Computed values

formula, space group, method, result
MgFeIrO6, No. 163, r²SCAN+U, number of 3d electrons per iron atom in filled states 5.6; DOS-weighted average of E − E_F over occupied Fe 3d states -6.20 eV; number of 5d electrons per iridium atom in filled states 5.9; DOS-weighted average of E − E_F over occupied Ir 5d states -5.76 eV; number of 2p electrons per oxygen atom in filled states 4.9; DOS-weighted average of E − E_F over occupied O 2p states -3.33 eV
K3Pb2NpS6, No. 12, r²SCAN+rVV10 shifted to the HSE06 gap, calculated absorption onset relative to the band gap 0.04 eV; photon energy hν at the 10 per micron onset of direct absorption 2.35 eV; α at 589 nm (direct transitions only) 5.7 per μm; limiting efficiency of a 0.5-micrometre-thick solar cell based on the direct absorption spectrum 30.7 %
Al2WCN2, No. 160, r²SCAN, spectral width of the transparent region above the lowest plasmon frequency 0.00 eV; hyperbolic bandwidth 1.41 eV; CIELAB chroma C*_ab 37; lightness L* 64; a* 20; CIELAB b* 30
Ca4GdO(BO3)3, Cm, r²SCAN and HSE06, elastic stiffness C11 174 GPa; elastic stiffness C12 69.7 GPa; elastic stiffness C13 84.8 GPa; elastic stiffness C22 179 GPa; elastic stiffness C23 70.8 GPa; elastic stiffness C33 167 GPa